{"compound": "W2C", "space_group": "P-31m", "system": "dilute Ca solute on W's site", "method": "r²SCAN", "solution energy referenced to the solute chemical potential at saturation [eV]": 1.19, "volume difference relative to the pure host [Å³ per solute atom]": 6.4}
{"compound": "N4NbTi3", "space_group": "No. 221", "system": "dilute solid solution of gold", "method": "r²SCAN", "remark": "it replaces N", "solution energy referenced to the solute chemical potential at saturation [eV]": 4.87, "volume difference relative to the pure host [Å³ per solute atom]": 15.6}
{"compound": "TaW", "space_group": "No. 227", "system": "dilute solid solution of rhodium", "method": "r²SCAN", "remark": "it replaces W", "solution energy referenced to the solute chemical potential at saturation [eV]": 0.67, "volume difference relative to the pure host [Å³ per solute atom]": -2.3}
{"compound": "AlNZr3", "space_group": "No. 63", "system": "dilute solid solution of iron", "method": "r²SCAN", "remark": "it replaces Al", "solution energy referenced to the solute chemical potential at saturation [eV]": 0.54, "volume difference relative to the pure host [Å³ per solute atom]": -3.2, "solute magnetic moment [μB]": 2.8}
{"compound": "L10 FePd", "space_group": "P4/mmm", "system": "dilute Mn solute", "method": "r²SCAN", "remark": "it replaces Fe", "solution energy referenced to the solute chemical potential at saturation [eV]": 0.39, "volume difference relative to the pure host [Å³ per solute atom]": 2.7, "solute magnetic moment [μB]": 4.0}
{"compound": "AsTa", "space_group": "No. 109", "system": "dilute solid solution of yttrium", "method": "r²SCAN", "remark": "it replaces Ta", "solution energy referenced to the solute chemical potential at saturation [eV]": 2.26, "volume difference relative to the pure host [Å³ per solute atom]": 11.4}
{"compound": "WC-type NNb", "space_group": "No. 187", "system": "dilute solid solution of phosphorus", "method": "r²SCAN", "remark": "it replaces N", "solution energy referenced to the solute chemical potential at saturation [eV]": 2.52, "volume difference relative to the pure host [Å³ per solute atom]": 10.5}
{"compound": "CaAu3Ga", "space_group": "Pa-3", "system": "dilute Te solute", "method": "r²SCAN", "remark": "it replaces Au", "solution energy referenced to the solute chemical potential at saturation [eV]": 1.79, "volume difference relative to the pure host [Å³ per solute atom]": 14.7}
{"compound": "In3Te", "space_group": "No. 74", "system": "dilute solid solution of aluminum", "method": "r2SCAN+rVV10", "remark": "it replaces Te", "solution energy referenced to the solute chemical potential at saturation [eV]": 0.50, "volume difference relative to the pure host [Å³ per solute atom]": -14.9}
{"compound": "permingeatite (Cu3SbSe4)", "system": "dilute solid solution of iron", "method": "r²SCAN", "remark": "it replaces Sb", "solution energy referenced to the solute chemical potential at saturation [eV]": 0.12, "volume difference relative to the pure host [Å³ per solute atom]": -18.1, "solute magnetic moment [μB]": 3.5}
{"compound": "Ge3Ti5", "space_group": "No. 193", "system": "dilute solid solution of scandium", "method": "r²SCAN", "remark": "it replaces Ti", "solution energy referenced to the solute chemical potential at saturation [eV]": 0.06, "volume difference relative to the pure host [Å³ per solute atom]": 4.9}
{"compound": "C54-Si2Ti", "system": "dilute solid solution of germanium", "method": "r²SCAN", "remark": "it replaces Si", "solution energy referenced to the solute chemical potential at saturation [eV]": 0.32, "volume difference relative to the pure host [Å³ per solute atom]": 2.6}
{"compound": "LaSbSc", "space_group": "No. 139", "system": "dilute solid solution of manganese", "method": "r2SCAN+rVV10", "remark": "it replaces Sb", "solution energy referenced to the solute chemical potential at saturation [eV]": 0.70, "volume difference relative to the pure host [Å³ per solute atom]": -1.8, "solute magnetic moment [μB]": -4.0}
{"compound": "rutile IrO2", "system": "dilute solid solution of germanium", "method": "r²SCAN", "remark": "it replaces Ir", "solution energy referenced to the solute chemical potential at saturation [eV]": 0.45, "volume difference relative to the pure host [Å³ per solute atom]": -3.5}
{"compound": "α-Pt2Si", "system": "dilute solid solution of tellurium", "method": "r²SCAN", "remark": "it replaces Si", "solution energy referenced to the solute chemical potential at saturation [eV]": 1.96, "volume difference relative to the pure host [Å³ per solute atom]": 13.3}
{"compound": "As2BaCuTi", "space_group": "No. 119", "system": "dilute solid solution of aluminum", "method": "r²SCAN", "remark": "it replaces Ti", "solution energy referenced to the solute chemical potential at saturation [eV]": 0.16, "volume difference relative to the pure host [Å³ per solute atom]": -0.5}
{"compound": "TeZr3", "space_group": "No. 82", "system": "dilute solid solution of copper", "method": "r²SCAN", "remark": "it replaces Te", "solution energy referenced to the solute chemical potential at saturation [eV]": 0.38, "volume difference relative to the pure host [Å³ per solute atom]": -7.7}
{"compound": "rock-salt ZrN", "space_group": "Fm-3m", "system": "dilute Y solute on Zr's site", "method": "r²SCAN", "solution energy referenced to the solute chemical potential at saturation [eV]": 0.22, "volume difference relative to the pure host [Å³ per solute atom]": 4.1, "binding energy Eb of the most strongly bound adjacent solute–vacancy pair [eV]": 0.00}
{"compound": "RuO2", "space_group": "P42/mnm", "system": "dilute Cr solute", "method": "r²SCAN", "remark": "it replaces Ru", "solution energy referenced to the solute chemical potential at saturation [eV]": 0.19, "volume difference relative to the pure host [Å³ per solute atom]": -2.6, "solute magnetic moment [μB]": 2.1}
{"compound": "In2PdSr", "space_group": "No. 63", "system": "dilute solid solution of lanthanum", "method": "r²SCAN", "remark": "it replaces Sr", "solution energy referenced to the solute chemical potential at saturation [eV]": 0.07, "volume difference relative to the pure host [Å³ per solute atom]": -1.8}
{"compound": "L10 CoPt", "system": "dilute solid solution of niobium", "method": "r²SCAN", "remark": "it replaces Co", "solution energy referenced to the solute chemical potential at saturation [eV]": 0.67, "volume difference relative to the pure host [Å³ per solute atom]": 6.9, "solute magnetic moment [μB]": -0.2}
{"compound": "AlCu3", "space_group": "No. 59", "system": "dilute solid solution of scandium", "method": "r²SCAN", "remark": "it replaces Al", "solution energy referenced to the solute chemical potential at saturation [eV]": 0.77, "volume difference relative to the pure host [Å³ per solute atom]": 7.0}
{"compound": "NbNiP", "space_group": "No. 62", "system": "dilute solid solution of gallium", "method": "r²SCAN", "remark": "it replaces P", "solution energy referenced to the solute chemical potential at saturation [eV]": 0.38, "volume difference relative to the pure host [Å³ per solute atom]": 3.8}
{"compound": "CHf6O", "space_group": "No. 163", "system": "dilute solid solution of zinc", "method": "r²SCAN", "remark": "it replaces Hf", "solution energy referenced to the solute chemical potential at saturation [eV]": 2.22, "volume difference relative to the pure host [Å³ per solute atom]": -4.4}
{"compound": "cubic SiV3", "system": "dilute solid solution of antimony", "method": "r²SCAN", "remark": "it replaces Si", "solution energy referenced to the solute chemical potential at saturation [eV]": 0.16, "volume difference relative to the pure host [Å³ per solute atom]": 8.2}
{"compound": "CMo2", "space_group": "No. 162", "system": "dilute fluorine-for-carbon substitution (F_C)", "method": "r²SCAN", "solution energy referenced to the solute chemical potential at saturation [eV]": 4.06, "volume difference relative to the pure host [Å³ per solute atom]": 5.2}